First-principles data

GdSF [P4/nmm] / r²SCAN / vibrational entropy S_vib at T = 50 K 6.3 J/(mol K) / vibrational entropy S_vib at T = 100 K 23.7 J/(mol K) / vibrational entropy S_vib at T = 200 K 58.5 J/(mol K) / vibrational entropy S_vib at T = 298 K 84.3 J/(mol K) / vibrational entropy S_vib at T = 600 K 134.1 J/(mol K) / vibrational entropy S_vib at T = 1000 K 171.6 J/(mol K)
Ca2MnN3 [C2/c] / r²SCAN / vibrational entropy S_vib at T = 50 K 6.0 J/(mol K) / vibrational entropy S_vib at T = 100 K 27.6 J/(mol K) / vibrational entropy S_vib at T = 200 K 78.0 J/(mol K) / vibrational entropy S_vib at T = 298 K 120.0 J/(mol K) / vibrational entropy S_vib at T = 600 K 210.0 J/(mol K) / vibrational entropy S_vib at T = 1000 K 283.2 J/(mol K)
FeBr2·4H2O [P21/c] / r2SCAN+U+rVV10 / vibrational entropy S_vib at T = 50 K 38 J/(mol K) / vibrational entropy S_vib at T = 100 K 99 J/(mol K) / vibrational entropy S_vib at T = 200 K 204 J/(mol K) / vibrational entropy S_vib at T = 298 K 285 J/(mol K) / vibrational entropy S_vib at T = 600 K 459 J/(mol K) / vibrational entropy S_vib at T = 1000 K 604 J/(mol K)
Sr3SiP4 [Pnma] / r²SCAN / vibrational entropy S_vib at T = 50 K 24.8 J/(mol K) / vibrational entropy S_vib at T = 100 K 81.6 J/(mol K) / vibrational entropy S_vib at T = 200 K 178.4 J/(mol K) / vibrational entropy S_vib at T = 298 K 248.0 J/(mol K) / vibrational entropy S_vib at T = 600 K 380.0 J/(mol K) / vibrational entropy S_vib at T = 1000 K 480.8 J/(mol K)
Nb2(PO4)3 [C2/c] / r²SCAN / vibrational entropy S_vib at T = 50 K 22 J/(mol K) / vibrational entropy S_vib at T = 100 K 73 J/(mol K) / vibrational entropy S_vib at T = 200 K 187 J/(mol K) / vibrational entropy S_vib at T = 298 K 284 J/(mol K) / vibrational entropy S_vib at T = 600 K 512 J/(mol K) / vibrational entropy S_vib at T = 1000 K 711 J/(mol K)
SrLaMo2O8 [I-4] / r2SCAN+U / vibrational entropy S_vib at T = 50 K 23 J/(mol K) / vibrational entropy S_vib at T = 100 K 79 J/(mol K) / vibrational entropy S_vib at T = 200 K 187 J/(mol K) / vibrational entropy S_vib at T = 298 K 272 J/(mol K) / vibrational entropy S_vib at T = 600 K 452 J/(mol K) / vibrational entropy S_vib at T = 1000 K 598 J/(mol K)
LaPS4 [I41/acd] / r2SCAN+rVV10 / vibrational entropy S_vib at T = 50 K 19.2 J/(mol K) / vibrational entropy S_vib at T = 100 K 56.4 J/(mol K) / vibrational entropy S_vib at T = 200 K 121.2 J/(mol K) / vibrational entropy S_vib at T = 298 K 169.8 J/(mol K) / vibrational entropy S_vib at T = 600 K 265.8 J/(mol K) / vibrational entropy S_vib at T = 1000 K 340.2 J/(mol K)
CoSc2O4 [Fd-3m] / r2SCAN+U / vibrational entropy S_vib at T = 50 K 4.2 J/(mol K) / vibrational entropy S_vib at T = 100 K 22.4 J/(mol K) / vibrational entropy S_vib at T = 200 K 72.8 J/(mol K) / vibrational entropy S_vib at T = 298 K 121.1 J/(mol K) / vibrational entropy S_vib at T = 600 K 226.8 J/(mol K) / vibrational entropy S_vib at T = 1000 K 312.2 J/(mol K)
AgGaTeSe [I212121] / r2SCAN+rVV10 / vibrational entropy S_vib at T = 50 K 35.6 J/(mol K) / vibrational entropy S_vib at T = 100 K 76.8 J/(mol K) / vibrational entropy S_vib at T = 200 K 134.8 J/(mol K) / vibrational entropy S_vib at T = 298 K 172.4 J/(mol K) / vibrational entropy S_vib at T = 600 K 240.8 J/(mol K) / vibrational entropy S_vib at T = 1000 K 291.2 J/(mol K)
KNa2CuO2 [I4mm] / r²SCAN / vibrational entropy S_vib at T = 50 K 19.8 J/(mol K) / vibrational entropy S_vib at T = 100 K 60.0 J/(mol K) / vibrational entropy S_vib at T = 200 K 129.0 J/(mol K) / vibrational entropy S_vib at T = 298 K 178.8 J/(mol K) / vibrational entropy S_vib at T = 600 K 276.0 J/(mol K) / vibrational entropy S_vib at T = 1000 K 350.4 J/(mol K)
chalcopyrite NaPN2 [I-42d] / r²SCAN / vibrational entropy S_vib at T = 50 K 2.0 J/(mol K) / vibrational entropy S_vib at T = 100 K 11.2 J/(mol K) / vibrational entropy S_vib at T = 200 K 34.4 J/(mol K) / vibrational entropy S_vib at T = 298 K 56.4 J/(mol K) / vibrational entropy S_vib at T = 600 K 108.8 J/(mol K) / vibrational entropy S_vib at T = 1000 K 155.2 J/(mol K)
CsNdCdTe3 [Cmcm] / r2SCAN+rVV10 / vibrational entropy S_vib at T = 50 K 66.6 J/(mol K) / vibrational entropy S_vib at T = 100 K 144.0 J/(mol K) / vibrational entropy S_vib at T = 200 K 239.4 J/(mol K) / vibrational entropy S_vib at T = 298 K 297.6 J/(mol K) / vibrational entropy S_vib at T = 600 K 401.4 J/(mol K) / vibrational entropy S_vib at T = 1000 K 477.6 J/(mol K)
Gd3Al5O12 garnet / r²SCAN / vibrational entropy S_vib at T = 50 K 14 J/(mol K) / vibrational entropy S_vib at T = 100 K 60 J/(mol K) / vibrational entropy S_vib at T = 200 K 186 J/(mol K) / vibrational entropy S_vib at T = 298 K 308 J/(mol K) / vibrational entropy S_vib at T = 600 K 594 J/(mol K) / vibrational entropy S_vib at T = 1000 K 834 J/(mol K)
K2Se2O7 [C2/c] / r²SCAN / vibrational entropy S_vib at T = 50 K 40 J/(mol K) / vibrational entropy S_vib at T = 100 K 104 J/(mol K) / vibrational entropy S_vib at T = 200 K 209 J/(mol K) / vibrational entropy S_vib at T = 298 K 287 J/(mol K) / vibrational entropy S_vib at T = 600 K 450 J/(mol K) / vibrational entropy S_vib at T = 1000 K 582 J/(mol K)
C2H3N3S [P21/c] / r2SCAN+rVV10 / vibrational entropy S_vib at T = 50 K 16.2 J/(mol K) / vibrational entropy S_vib at T = 100 K 40.5 J/(mol K) / vibrational entropy S_vib at T = 200 K 80.1 J/(mol K) / vibrational entropy S_vib at T = 298 K 113.4 J/(mol K) / vibrational entropy S_vib at T = 600 K 200.7 J/(mol K) / vibrational entropy S_vib at T = 1000 K 287.1 J/(mol K)
Ba2HOAt [C2/m] / r2SCAN+rVV10 / vibrational entropy S_vib at T = 50 K 40.0 J/(mol K) / vibrational entropy S_vib at T = 100 K 84.0 J/(mol K) / vibrational entropy S_vib at T = 200 K 142.0 J/(mol K) / vibrational entropy S_vib at T = 298 K 181.5 J/(mol K) / vibrational entropy S_vib at T = 600 K 259.0 J/(mol K) / vibrational entropy S_vib at T = 1000 K 320.0 J/(mol K)
KCuS [Pnma] / r2SCAN+rVV10 / vibrational entropy S_vib at T = 50 K 19.2 J/(mol K) / vibrational entropy S_vib at T = 100 K 46.8 J/(mol K) / vibrational entropy S_vib at T = 200 K 87.0 J/(mol K) / vibrational entropy S_vib at T = 298 K 114.0 J/(mol K) / vibrational entropy S_vib at T = 600 K 164.1 J/(mol K) / vibrational entropy S_vib at T = 1000 K 201.9 J/(mol K)
Sr-åkermanite (Sr2MgSi2O7) / r²SCAN / vibrational entropy S_vib at T = 50 K 16 J/(mol K) / vibrational entropy S_vib at T = 100 K 59 J/(mol K) / vibrational entropy S_vib at T = 200 K 148 J/(mol K) / vibrational entropy S_vib at T = 298 K 222 J/(mol K) / vibrational entropy S_vib at T = 600 K 390 J/(mol K) / vibrational entropy S_vib at T = 1000 K 532 J/(mol K); vs experiment: standard entropy 56.62 cal/(mol K) (298 K)
La(CO3)(OH) [P212121] / r²SCAN / vibrational entropy S_vib at T = 50 K 9.8 J/(mol K) / vibrational entropy S_vib at T = 100 K 35.0 J/(mol K) / vibrational entropy S_vib at T = 200 K 84.7 J/(mol K) / vibrational entropy S_vib at T = 298 K 123.9 J/(mol K) / vibrational entropy S_vib at T = 600 K 212.1 J/(mol K) / vibrational entropy S_vib at T = 1000 K 288.4 J/(mol K)
FeTh2S5 [C2/c] / r²SCAN / vibrational entropy S_vib at T = 50 K 28.8 J/(mol K) / vibrational entropy S_vib at T = 100 K 86.4 J/(mol K) / vibrational entropy S_vib at T = 200 K 187.2 J/(mol K) / vibrational entropy S_vib at T = 298 K 258.4 J/(mol K) / vibrational entropy S_vib at T = 600 K 392.8 J/(mol K) / vibrational entropy S_vib at T = 1000 K 492.8 J/(mol K)
Ba3CaRhO6 [R-3c] / r²SCAN / vibrational entropy S_vib at T = 50 K 23 J/(mol K) / vibrational entropy S_vib at T = 100 K 80 J/(mol K) / vibrational entropy S_vib at T = 200 K 190 J/(mol K) / vibrational entropy S_vib at T = 298 K 277 J/(mol K) / vibrational entropy S_vib at T = 600 K 453 J/(mol K) / vibrational entropy S_vib at T = 1000 K 590 J/(mol K)
Sr2CuZn2P3 [P63/mmc] / r²SCAN / vibrational entropy S_vib at T = 50 K 23.2 J/(mol K) / vibrational entropy S_vib at T = 100 K 84.0 J/(mol K) / vibrational entropy S_vib at T = 200 K 187.2 J/(mol K) / vibrational entropy S_vib at T = 298 K 259.2 J/(mol K) / vibrational entropy S_vib at T = 600 K 393.6 J/(mol K) / vibrational entropy S_vib at T = 1000 K 494.4 J/(mol K)
Li3Nd3W2O12 [Ia-3d] / r²SCAN / vibrational entropy S_vib at T = 50 K 26 J/(mol K) / vibrational entropy S_vib at T = 100 K 90 J/(mol K) / vibrational entropy S_vib at T = 200 K 238 J/(mol K) / vibrational entropy S_vib at T = 298 K 370 J/(mol K) / vibrational entropy S_vib at T = 600 K 666 J/(mol K) / vibrational entropy S_vib at T = 1000 K 908 J/(mol K)
La2Mo2O7 [I41/a] / r2SCAN+U / vibrational entropy S_vib at T = 50 K 16 J/(mol K) / vibrational entropy S_vib at T = 100 K 59 J/(mol K) / vibrational entropy S_vib at T = 200 K 154 J/(mol K) / vibrational entropy S_vib at T = 298 K 234 J/(mol K) / vibrational entropy S_vib at T = 600 K 404 J/(mol K) / vibrational entropy S_vib at T = 1000 K 539 J/(mol K)